{"compound": "Ba2Zn2TiN4", "space_group": "P42/mcm", "method": "MPB, on r2SCAN+rVV10 with the gap of HSE06", "minimum center-to-center spacing of two waveguides at a wavelength of 1310 nm [nm]": 1434}
{"compound": "monoclinic Cu₂ZnIn₂S₅", "space_group": "Cm, No. 8", "method": "MPB, on r2SCAN with the gap of HSE06", "minimum center-to-center spacing of two waveguides at a wavelength of 1310 nm [nm]": 1215}